compound; space group; theory; result
CaAuAgSi2; F222; PET-MAD-S 1.6 (machine-learned potential); "cell volume V 378.3 Å³; number of atoms in the cell 20; volume per atom 18.92 Å³"
monoclinic SnPt2SeS2; #12; GGA-PBEsol; "unit-cell volume 478.9 Å³; number of atoms in the cell 24"
La3Ti2N3O4; I-4m2; GGA-PBEsol; "volume of the conventional unit cell 312.3 Å³; number of atoms in the cell 24"
orthorhombic CdCO; #24; GGA-PBE; "volume of the conventional unit cell 214.2 Å³; number of formula units Z 4; volume per atom 17.85 Å³"
minrecordite (CaZnC2O6); -; MACE-MPA-0 (machine-learned potential); "unit cell volume (hexagonal axes) 335.2 Å³; number of formula units Z 3; volume per atom 11.17 Å³"
rhombohedral CoNiGe2Si2; #166; GGA-PBEsol; "cell volume V (hexagonal axes, Z = 3) 246.8 Å³; volume per atom 13.71 Å³"
triclinic cadmium orthoborate; #2; r²SCAN; "unit cell volume 269.1 Å³; number of formula units Z 2"
orthorhombic La2Pd4ZnHg3; #21; BEEF-vdW; "cell volume V 459.8 Å³; number of formula units Z 2"
cubic Cs2PoI6; #225; TM; "unit cell volume 1619 Å³; number of atoms in the cell 36; volume per atom 44.96 Å³"
rhombohedral In4Al3P6Sb; #160; r²SCAN; "unit cell volume (hexagonal axes) 1033 Å³; number of formula units Z 3; volume per atom 24.61 Å³"
orthorhombic LaOS; #64; r²SCAN; "unit-cell volume 469.4 Å³; number of atoms in the cell 24"
Ti2InC MAX phase; -; GGA-PBEsol; "unit cell volume (Z = 2) 117.3 Å³; volume per atom 14.67 Å³"
tetragonal Ni2Cu2Al3; #107; r²SCAN; volume of the unit cell (Z = 2) 168.8 Å³
tetragonal Mn2Cu2N; #123; LDA; volume of the unit cell (5 atoms) 53.94 Å³
rhombohedral Pd4AsN7; #146; r²SCAN; volume of the conventional unit cell (hexagonal axes, Z = 3) 437.1 Å³
trigonal Ta3Ti3C4; #156; MACE-MPA-0 (machine-learned potential); "cell volume 128.3 Å³; number of formula units Z 1; volume per atom 12.83 Å³"